| Crystal | Symmetry | Case | Method | Remark | Result |
|---|---|---|---|---|---|
| Ba₃SbP | P2₁/c, #14 | - | r²SCAN+rVV10 | - | elastic constant (C11) 64.0 GPa; elastic constant (C12) 18.8 GPa; elastic constant (C13) 16.8 GPa; elastic constant (C22) 51.2 GPa; elastic constant (C23) 23.3 GPa; elastic constant (C33) 35.3 GPa |
| CH₆N₆O | P2₁/c, #14 | - | r²SCAN+rVV10 | - | electrons per atom (filled shells, C 2p) 1.9; band centre from the valence band top (filled shells, C 2p) -6.46 eV; electrons per atom (filled shells, H 1s) 0.5; band centre from the valence band top (filled shells, H 1s) -7.56 eV; electrons per atom (filled shells, O 2p) 4.8; band centre from the valence band top (filled shells, O 2p) -3.12 eV |
| wolframite-type NbInO₄ | - | - | r²SCAN+rVV10 | - | isotropic shear modulus 68.9 GPa; isotropic Young's modulus 184 GPa; isotropic Poisson's ratio 0.334; elastic constant C11 274 GPa; elastic constant C12 156 GPa; elastic constant C13 158 GPa |
| gallium tantalum oxide (GaTaO₄) | F4̄3m, #216 | - | DFT (PBEsol) | without LO-TO splitting | top optical phonon 1039 cm-1 |
| CaV3O5 | P21/m | - | spin-polarised G0W0 from HSE06 (with PBEsol+U's spin-orbit coupling added) | - | splitting of the conduction edge between the spins by G0W0 from HSE06 with spin-orbit coupling 0.00 eV; band gap by G0W0 from HSE06 with spin-orbit coupling 1.21 eV; margin from the conduction edge up to the lowest empty d level by G0W0 from HSE06 with spin-orbit coupling 0.00 eV |
| francium yttrium cadmium sulfide (FrYCdS₃) | Cmcm, #63 | - | r²SCAN+rVV10 | - | energy of formation -1.68 eV/atom |
| strontium calcium molybdenum oxide (Sr₂CaMoO₆) | Pmmn, #59 | (001)-oriented surface, half a plane of O termination above 2 Sr, from the bulk band edges | HSE06 hybrid DFT | - | surface ionization energy 6.71 eV |
| Fd-3m Co3O4(100) on P4/nmm NdSF(001) | - | - | r²SCAN+rVV10 with HSE06 band edges | 4f levels left out | valence offset (film less substrate) 0.14 eV; conduction offset (film less substrate) 1.29 eV |
| Hg₄CdSeTe₄ | R3m, #160 | - | Stillinger-Weber (force field) | - | lowest optical phonon at the zone centre (negative if imaginary) 23.29 cm⁻¹ |
| Sc2PdGe2 | C2/m | - | r2SCAN meta-GGA | - | nearest neighbours (Pd–Ge) 2.46 Å; nearest neighbours (Sc–Ge) 2.78 Å |
| scandium nickel silicide (Sc₅Ni₉Si₇) | P6̄, #174 | - | r2SCAN meta-GGA | metallic, and in good metals electrons carry most of the heat | bulk over shear modulus 1.87; longitudinal sound speed 6.92 km/s; transverse sound speed 3.87 km/s; mean sound speed 4.31 km/s; Debye temperature 538 K; minimum lattice thermal conductivity 1.4 W/(m K) |
| Ge | P4₃2₁2, #96 | - | r2SCAN meta-GGA | - | electron Frohlich coupling 0.007; electron polaron binding 0.12 meV; electron polaron mass 0.10 m_e; hole Frohlich coupling 0.012; hole polaron binding 0.22 meV; hole polaron mass 0.22 m_e |
| intermetallic PdAuCuZn | Pmmm, #47 | - | DFT (PBEsol) | - | bulk modulus 170 GPa |
| silver phosphide (Ag₈P) | I4/mmm, #139 | - | r2SCAN meta-GGA | - | energy of formation 0.09 eV/atom |
| a-B₆₉N₃₁ (2.935 g/cc) | - | - | r²SCAN+rVV10 | a learned potential made the glass | Cahill-Pohl minimum thermal conductivity at 300 K 1.9 W/(m K); Cahill-Pohl minimum thermal conductivity at high temperature 4.9 W/(m K); longitudinal speed of sound 14.0 km/s; transverse speed of sound 8.68 km/s |
| Ca4Au10In3 | Cmce | - | r2SCAN meta-GGA | - | energy of formation -0.67 eV/atom |
| InBNP | P3m1, #156 | - | PET-OMAD-S (machine-learned potential) | - | lowest optical phonon at the zone centre (negative if imaginary) 121.0 cm⁻¹ |
| HfS₂ (0001)/PbSe (100) | - | - | r²SCAN+rVV10 with HSE06 band edges | - | valence offset (film less substrate) -1.69 eV |
| barium ruthenium oxide (Ba₄Ru₃O₁₀) | Cmce, #64 | - | rVV10 | - | elastic constant C33 154 GPa; elastic constant C44 47.8 GPa; elastic constant C66 39.4 GPa |
| intermetallic AgZnAl | P3m1, #156 | - | r2SCAN meta-GGA | - | states at the Fermi level per eV per atom of its element (Ag 4d) 0.051; states at the Fermi level per eV per atom of its element (Zn 3d) 0.008; states at the Fermi level per eV per atom of its element (Al 3p) 0.28 |
| MoIn₂SbO₈ | Cmmm, #65 | - | r²SCAN+U | - | energy above hull 6 meV/atom; density 6.54 g/cm³; formation energy with spin-orbit coupling -1.885 eV/atom |
| intermetallic Ba₅Sr₇ | C2/m, #12 | - | r2SCAN meta-GGA | - | nearest neighbours (Sr–Sr) 4.21 Å; nearest neighbours (Ba–Sr) 4.23 Å |
| intermetallic Lu₂RuRh | Fm3̄m, #225 | - | r2SCAN meta-GGA | - | reflectance (450 nm) 35 %; reflectance (550 nm) 40 %; reflectance (633 nm) 56 %; reflectance (650 nm) 58 % |
| tetragonal Ru₂Ge₃ | - | (001) biaxial strain, ε = +3% | PET-OMat-S (machine-learned potential) | - | lowest optical phonon at the zone centre (negative if imaginary) -38.53 cm⁻¹ |